Computed values

| Compound | Symmetry | Theory | Long-wavelength birefringence in the independent-particle approximation with HSE06 bands | HSE06 independent-particle refractive index in the long-wavelength limit |
|---|---|---|---|---|
| In2Te2Se | Cc | HSE06 with independent particles, at long wavelengths | 0.025 | 2.76 |